formula & symmetry & system & theory & remark & result \\
\hline
Tl6WO12 & #148 & - & DFT (r2SCAN) & - & average Bader volume per Tl atom 15.8 Å3; average Bader volume per W atom 8.7 Å3; average Bader volume per O atom 13.0 Å3 \\
NbMnCo2 & #225 & - & DFT (r2SCAN) & - & average Nb Bader charge 1.05 e; average Mn Bader charge 0.39 e; average Co Bader charge -0.72 e \\
HfCuGe2 & #129 & - & DFT (r2SCAN) & - & real permittivity ε′ at 633 nm 3.3; optical dielectric constant (imaginary part, 633 nm) 22 \\
ScFe2Si2 & #57 & - & DFT (r2SCAN) & - & net magnetization 0.00 μB/atom \\
CrHfNSe2 & #2 & - & r2SCAN+rVV10 & - & ΔHf -1.37 eV per atom \\
Ag3Zn2 & Fdd2 & - & DFT (r2SCAN) & - & L* value 89; a* -2; CIELAB b* 1; chroma in the CIE L*a*b* colour space 3 \\
TiTa3N6 & #146 & - & DFT (r2SCAN) & - & ΔHf -1.27 eV per atom \\
AgHg2AlS4 & I-42m & - & DFT (r2SCAN) & - & specific heat cv at 298 K 0.274 J g⁻¹ K⁻¹ \\
Ge2AsTe4 (0 0 1) surface & #12 & Te-terminated, with Ge beneath & r2SCAN+rVV10 & - & electron work function 4.74 eV \\
PtV2Te3 & #167 & - & r2SCAN+rVV10 & - & maximum magnetic moment on an individual atom 2.45 Bohr magnetons; magnetization 0.00 T; absolute spin polarisation at the Fermi level 0.00 %; lowest energy among non-FM spin configurations, referenced to FM -63 meV per magnetic atom \\
Ca2MgZn3 & P63/mmc & Cd substituting for Mg, 1 in 6 & rev-vdW-DF2 & doubtful: it includes the strain energy of another functional's geometry & ΔE_sub -0.34 eV \\
corundum-type Mg4Ta2O9 & P-3c1 & - & GW (G₀W₀@r2SCAN) & - & calculated band gap 6.94 eV \\